Calculated properties

We ran r2SCAN with spin–orbit coupling on Ba2Sr2As2O [I4/mmm] (remark: The undoped crystal's own electrons and holes change the coefficient by 10 μV/K or more up to 10¹⁸ per cm³ at 900 K, and the second set's often at heavier doping and lower temperature too. Those values hang on the gap, and on giving electrons and holes the same relaxation time. r2SCAN usually makes a gap too narrow. HSE06 gives these bands a gap of 1.07 eV) and found that its a-axis Seebeck coefficient αa (undoped, T = 600 K) is -142 μV K⁻¹, its a-axis Seebeck coefficient αa (undoped, T = 900 K) is -171 μV K⁻¹, its undoped c-axis Seebeck coefficient at 600 K is -300 μV K⁻¹ and its undoped c-axis Seebeck coefficient at 900 K is -254 μV K⁻¹.
We ran HSE06 with spin–orbit coupling on Ba2Ca2BiAsO [I4mm] and found that its a-axis Seebeck coefficient αa (undoped, T = 600 K) is 4 μV K⁻¹, its a-axis Seebeck coefficient αa (undoped, T = 900 K) is 2 μV K⁻¹, its undoped c-axis Seebeck coefficient at room temperature is -484 μV K⁻¹, its undoped c-axis Seebeck coefficient at 600 K is -370 μV K⁻¹ and its undoped c-axis Seebeck coefficient at 900 K is -294 μV K⁻¹.